First-principles data

[DFT (PBEsol)] Cs2CaCdSb2 (P-4m2): C13 = 12.13 GPa, C33 = 27.53 GPa, C44 = 7.18 GPa, ν_VRH = 0.265, isotropic aggregate V_P = 2.646 km s⁻¹, v_t (polycrystal) = 1.496 km s⁻¹
[DFT (PBEsol)] PdWTi₂ (P4/mmm): C13 = 131.5 GPa, C33 = 286.3 GPa, C44 = 69.01 GPa, Drude ħω_p (rms average over x, y and z) = 4.577 eV, ab-plane unscreened plasma frequency = 4.978 eV, c-axis unscreened plasma energy = 3.645 eV
[DFT (PBEsol)] Cd₂GeTe₄ (I-4): C13 = 22.26 GPa, C33 = 38.40 GPa, C44 = 18.85 GPa, ν_VRH = 0.283, isotropic aggregate V_P = 2.943 km s⁻¹, v_t (polycrystal) = 1.619 km s⁻¹
[GAM] PbMgP₂ (I-42d): C13 = 36.23 GPa, C33 = 71.77 GPa, C44 = 36.69 GPa, ν_VRH = 0.263, isotropic aggregate V_P = 4.298 km s⁻¹, v_t (polycrystal) = 2.439 km s⁻¹
[DFT (PBEsol)] VMn₃Ag₃S₈ (R-3m): C13 = 60.02 GPa, C33 = 108.5 GPa, C44 = 5.29 GPa, largest local spin magnetic moment μ_spin = 3.219 Bohr magnetons, ν_VRH = 0.393
[DFT (PBEsol)] Al₂Se₃ (I4₁md): C13 = 9.80 GPa, C33 = 41.57 GPa, C44 = 17.63 GPa, ν_VRH = 0.255, isotropic aggregate V_P = 3.587 km s⁻¹, v_t (polycrystal) = 2.057 km s⁻¹
[DFT (PBEsol)] NiPd₅ (P4/mmm): C13 = 178.0 GPa, C33 = 249.0 GPa, C44 = 98.35 GPa, largest local spin magnetic moment μ_spin = 0.906 Bohr magnetons, ν_VRH = 0.350, isotropic aggregate V_P = 5.013 km s⁻¹
[DFT (PBEsol)] ZnBaOTe (P6₃mc): C13 = 25.76 GPa, C33 = 67.46 GPa, C44 = 22.06 GPa, ν_VRH = 0.293, isotropic aggregate V_P = 3.702 km s⁻¹, v_t (polycrystal) = 2.005 km s⁻¹